{"formula": "InAu₂Pd₅", "sg": "No. 139", "xc": "PBEsol + SOC", "ρ (I ∥ a) at 300 K [μΩ cm]": 8.5, "ρ_c(300 K) [μΩ cm]": 17}
{"formula": "δ-SnAu", "xc": "PBEsol + SOC", "ρ (I ∥ a) at 300 K [μΩ cm]": 11, "ρ_c(300 K) [μΩ cm]": 15, "experiment": "resistivity 10 μΩ cm (nickel arsenide structure, 298 K, approximate), resistivity 8 μΩ cm (298 K)"}
{"formula": "HoAuIn", "sg": "P-62m", "xc": "r2SCAN meta-GGA", "ρ (I ∥ a) at 300 K [μΩ cm]": 110, "ρ_c(300 K) [μΩ cm]": 17}
{"formula": "Sc₂BaSb₂O", "sg": "No. 123", "xc": "PBEsol + SOC", "ρ (I ∥ a) at 300 K [μΩ cm]": 81, "ρ_c(300 K) [μΩ cm]": 29}
{"formula": "PtDySi", "sg": "No. 62", "xc": "r2SCAN meta-GGA", "ρ (I ∥ a) at 300 K [μΩ cm]": 51, "300 K resistivity in the b direction [μΩ cm]": 23, "ρ_c(300 K) [μΩ cm]": 41}
{"formula": "ordered YSb₀.₂P₀.₈", "sg": "No. 166", "xc": "r2SCAN meta-GGA", "ρ (I ∥ a) at 300 K [μΩ cm]": 27, "ρ_c(300 K) [μΩ cm]": 100}
{"formula": "ordered Mg₀.₇₅Zn₀.₂₅Pd", "sg": "No. 139", "xc": "r2SCAN meta-GGA", "ρ (I ∥ a) at 300 K [μΩ cm]": 5.0, "ρ_c(300 K) [μΩ cm]": 2.8}
{"formula": "Lu₃BC₃", "sg": "No. 63", "xc": "r2SCAN meta-GGA", "ρ (I ∥ a) at 300 K [μΩ cm]": 47, "300 K resistivity in the b direction [μΩ cm]": 49, "ρ_c(300 K) [μΩ cm]": 42}
{"formula": "MgZn2-type Cd₂Ca", "xc": "r2SCAN meta-GGA", "ρ (I ∥ a) at 300 K [μΩ cm]": 18, "ρ_c(300 K) [μΩ cm]": 20}
{"formula": "NbInS₂", "sg": "No. 187", "xc": "r2SCAN meta-GGA", "ρ (I ∥ a) at 300 K [μΩ cm]": 73, "ρ_c(300 K) [μΩ cm]": 67}
{"formula": "Hf₃B₄", "sg": "No. 71", "xc": "r2SCAN meta-GGA", "ρ (I ∥ a) at 300 K [μΩ cm]": 9.1, "300 K resistivity in the b direction [μΩ cm]": 18, "ρ_c(300 K) [μΩ cm]": 22}
{"formula": "Al₃Fe₄", "sg": "No. 139", "xc": "DFT (PBEsol)", "ρ (I ∥ a) at 300 K [μΩ cm]": 40, "ρ_c(300 K) [μΩ cm]": 170}
{"formula": "Ti3P-type Nb₃Si", "sg": "No. 86", "xc": "DFT (PBEsol)", "ρ (I ∥ a) at 300 K [μΩ cm]": 110, "ρ_c(300 K) [μΩ cm]": 110}
{"formula": "GaCu₂Ba", "sg": "No. 166", "xc": "r2SCAN meta-GGA", "ρ (I ∥ a) at 300 K [μΩ cm]": 16, "ρ_c(300 K) [μΩ cm]": 140}